DFT results

Q: What does r2SCAN give for Li$_{6}$IrO$_{6}$ [R$\bar{3}$]?
A: The Néel temperature T$_{N}$ is 43 K, the magnetic ordering temperature in the mean-field approximation is 69 K, the Curie–Weiss temperature is -111 K, the width of the magnon spectrum is 13 meV, the maximum spin-wave velocity is 6.5 km/s and the velocity of the slowest spin waves is 2.4 km/s.